Simulation summary

Formula; Space group; Theory; Shear modulus [GPa]; Young's modulus [GPa]; Poisson ratio; Density [g/cm³]; Hydrostatic bulk modulus [GPa]; Universal anisotropy index
MnAlB; C2/m; r²SCAN; 133; 305; 0.15; 4.93; 142; 0.46